Simulation summary

At the r2SCAN+U level, MnV2O4 in P1 shows a cell volume V (56 atoms) of 622.2 Å³.
According to hybrid DFT (HSE06), CsAlSe2 in C2/c has a unit cell volume (16 atoms) of 569.3 Å³.
At the vdW-DF2 level, Pb2NH in P-3m1, No. 164 shows a unit cell volume (Z = 1) of 83.38 Å³.
According to AM05, Zn3SnTe4 in I-42m, No. 121 has a conventional cell volume (Z = 2) of 512.5 Å³ and a volume per atom of 32.03 Å³.
At the DFT (PBE) level, LiIn2Ge in Fm-3m shows a cell volume of 364.0 Å³, a number of formula units Z of 4 and a volume per atom of 22.75 Å³.
According to SevenNet-0 (machine-learned potential), Ti7Fe4Co2 in C2/m has a unit cell volume (26 atoms) of 349.2 Å³.
According to r2SCAN+rVV10, KH4F5 in I41/a, No. 88 has a unit cell volume of 476.0 Å³ and a number of formula units Z of 4.
According to DFT (PBE), In2AlP3 in I-4m2, No. 119 has a unit-cell volume (12 atoms) of 292.0 Å³.
According to DFT (r2SCAN), NaAc(SO4)2 in P-1, No. 2 has a cell volume V (Z = 2) of 318.7 Å³.
At the DFT (r2SCAN) level, CsBaIrH6 in P63mc, No. 186 shows a volume of the unit cell (Z = 2) of 275.9 Å³.
At the DFT (r2SCAN) level, BeAl2SiN4 in Pc, No. 7 shows a volume of the unit cell (Z = 2) of 149.6 Å³.
According to DFT (r2SCAN), stannite copper zinc silicon selenide has a volume of the conventional unit cell of 337.9 Å³ and a number of atoms in the cell of 16.
At the hybrid DFT (HSE06) level, RaBa2Se3 in P-3m1, No. 164 shows a volume of the conventional unit cell of 225.5 Å³, a number of atoms in the cell of 6 and a volume per atom of 37.59 Å³.
At the DFT (r2SCAN) level, CsLaO2 in P63/mmc, No. 194 shows a unit-cell volume (Z = 2) of 169.2 Å³.
At the DFT (r2SCAN) level, Mg2Ga2Sn3 in P-1, No. 2 shows a unit-cell volume (Z = 1) of 166.6 Å³.
At the AM05 level, Hg2ZnTe3 in P3m1, No. 156 shows a cell volume of 202.8 Å³ and a number of atoms in the cell of 6.
At the DFT (r2SCAN) level, CsK6Lu7Hf5O24 in P-1 shows a cell volume V of 745.6 Å³ and a number of formula units Z of 1.
At the DFT (LDA) level, copper indium diselenide (CuInSe2) in P3m1, No. 156 shows a unit-cell volume of 94.49 Å³, a number of formula units Z of 1 and a volume per atom of 23.62 Å³.
At the PBE+D3 level, vanadium (V) in Im-3m, No. 229 shows a volume of the unit cell (2 atoms) of 25.70 Å³.
According to DFT (PBEsol), MgCd2ZnO4 in P3m1, No. 156 has a volume of the conventional unit cell of 111.9 Å³ and a number of formula units Z of 1.
According to PBE+U, CsCuCoF5 in C2/c, No. 15 has a unit cell volume (32 atoms) of 532.2 Å³ and a volume per atom of 16.63 Å³.
At the DFT (r2SCAN) level, barium hexaferrite (BaFe12O19) shows a volume of the unit cell of 690.6 Å³ and a number of formula units Z of 2.
According to DFT (PBEsol), Ti2SnGeO8 in Immm, No. 71 has a unit cell volume of 254.5 Å³ and a number of atoms in the cell of 24.
At the r2SCAN+rVV10 level, SnGeS2Se2 in P21/m shows a cell volume V (12 atoms) of 276.5 Å³.